DFT results

VMo2Ir3 intermetallic (space group Pmmm)
functional: r2SCAN meta-GGA
formation energy: -0.39 eV atom⁻¹

K5LiGe2O7 (space group P21/c)
functional: r2SCAN meta-GGA
formation energy: -1.94 eV atom⁻¹

AgCo2Al3 intermetallic (space group P4/mmm)
functional: MS-B86bl
formation energy: -0.45 eV atom⁻¹

Fe6ZnGe (iron zinc germanide) (space group P4/mmm)
functional: PET-OMat-S (machine-learned potential)
formation energy: -0.05 eV atom⁻¹

CaAg2Ge2 (calcium silver germanide) (space group I4/mmm)
functional: r2SCAN meta-GGA
formation energy: -0.32 eV atom⁻¹

CsCuFeF6 (cesium copper iron fluoride) (space group P-1)
functional: r2SCAN+U
formation energy: -2.54 eV atom⁻¹

Ca3TeSe2 (space group P-3m1)
functional: r2SCAN+rVV10
formation energy: -2.18 eV atom⁻¹

Sc2HfN (scandium hafnium nitride) (space group C2/m)
functional: r2SCAN meta-GGA
formation energy: -0.95 eV atom⁻¹

rock-salt CrN (space group Fm-3m)
functional: PBE+U
formation energy: -0.42 eV atom⁻¹
measured: formation enthalpy -117 kJ/mol, or -0.606 eV/atom (298 K)

ScNiGe (scandium nickel germanide) (space group Pnma)
functional: r2SCAN meta-GGA
formation energy: -0.85 eV atom⁻¹

Gd5O4(SeO3)2Br3 (space group C2/m)
functional: r2SCAN meta-GGA
formation energy: -2.69 eV atom⁻¹

Ni2AlGe3 (nickel aluminum germanide) (space group C222_1)
functional: r2SCAN meta-GGA
formation energy: -0.26 eV atom⁻¹